Crystal; Space group; Theory; Result
CoTeO4; P21/c; r2SCAN+U; "unit cell volume 134.5 Å³; number of atoms in the cell 12"
Ti₂MoCr; P2₁/m, No. 11; r2SCAN; "unit cell volume 125.1 Å³; number of formula units Z 2; volume per atom 15.64 Å³"
NbW₇; Im3̄m, No. 229; MACE-MPA-0 (machine-learned potential); "unit cell volume 260.2 Å³; number of formula units Z 2; volume per atom 16.26 Å³"
RuPt₂; I4/mmm, No. 139; r2SCAN+SOC; unit cell volume (Z = 2) 88.10 Å³
AuScTe3; P63/mmc; r2SCAN+rVV10; "unit cell volume 309.9 Å³; number of formula units Z 2"
La₂PbBi; R3̄m, No. 166; r2SCAN+rVV10; unit cell volume (hexagonal axes, 12 atoms) 433.1 Å³
AgAu2VSe4; P-42m; PBEsol; unit cell volume (Z = 1) 214.9 Å³
Mg2HfNbN4; P2/m; r2SCAN; unit cell volume (Z = 1) 86.32 Å³
Li₁₄UZr₆N₁₄; P3̄, No. 147; r2SCAN; "unit cell volume 361.2 Å³; number of formula units Z 1"
Cd₄TeS₃; R3m, No. 160; HSE06+D3; "unit cell volume (hexagonal axes) 637.0 Å³; number of formula units Z 3; volume per atom 26.54 Å³"
CsAgRe₂O₈; P3̄m1, No. 164; HSE06; "unit cell volume 272.9 Å³; number of formula units Z 1"
Er₂SbO₂; I4/mmm, No. 139; HSE06; "unit cell volume 192.1 Å³; number of formula units Z 2; volume per atom 19.21 Å³"
Mg₂AgB₂; R3̄m, No. 166; r2SCAN; "unit cell volume (hexagonal axes) 197.8 Å³; number of atoms in the cell 15"
Ru; Fm3̄m, No. 225; PBE; "unit cell volume 55.84 Å³; number of atoms in the cell 4"
Na₂Ca₂Ta₃O₁₀; I4/mmm, No. 139; r2SCAN; "unit cell volume 443.0 Å³; number of formula units Z 2"
Y2MnNi3Ge4; C222; PET-OMat-S (machine-learned potential); unit cell volume (20 atoms) 325.3 Å³